DFT results

r2SCAN run on ZnBa3O4 (#167) finished: CV,m at 50 K = 59.2 J/(mol K), CV,m at 100 K = 115.2 J/(mol K), CV,m at 200 K = 160.8 J/(mol K), CV,m at 298 K = 178.4 J/(mol K), CV,m at 600 K = 193.6 J/(mol K), CV,m at 1000 K = 197.6 J/(mol K)
PBEsol+DMFT run on CoMn2N (#187) finished: Sommerfeld coefficient γ = 27.980 mJ/(mol K²)
r2SCAN run on Al2ZnCu4Sc (#123) finished: hull distance = 88 meV/atom, cohesion energy = 3.78 eV/atom, electronic DOS g(EF) = 0.36 per eV per atom, unrenormalised electronic heat capacity coefficient = 6.72 mJ/(mol K²), D_calc = 6.28 g/cm3
r2SCAN run on Nb5Hf (#65) finished: hull distance = 40 meV/atom, cohesion energy = 6.38 eV/atom, electronic DOS g(EF) = 1.35 per eV per atom, unrenormalised electronic heat capacity coefficient = 19.02 mJ/(mol K²), D_calc = 9.53 g/cm3, ΔEf with SOC = 0.038 eV/atom
r2SCAN run on CuSn with 2 of 10 Sn atoms replaced by Al (remark: it fails the test of stability) finished: volume change relative to the constituent elements = -2.86 %, heat of formation = -0.0444 eV/atom, energy above the convex hull of competing phases = 0.059 eV/atom
r²SCAN+U run on Fe2Cs3F9 (#194) finished: vibrational entropy S_vib at T = 50 K = 71 J/(mol K), vibrational entropy S_vib at T = 100 K = 175 J/(mol K), vibrational entropy S_vib at T = 200 K = 337 J/(mol K), vibrational entropy S_vib at T = 298 K = 454 J/(mol K), vibrational entropy S_vib at T = 600 K = 680 J/(mol K), vibrational entropy S_vib at T = 1000 K = 855 J/(mol K)
r2SCAN run on GaNi3La2Ge4 (#115) finished: hull distance = 36 meV/atom, cohesion energy = 4.71 eV/atom, electronic DOS g(EF) = 0.43 per eV per atom, unrenormalised electronic heat capacity coefficient = 10.2 mJ/(mol K²), D_calc = 7.66 g/cm3
PBEsol+DMFT run on V3Ag2 (Fmmm) finished: Sommerfeld coefficient γ = 13.710 mJ/(mol K²)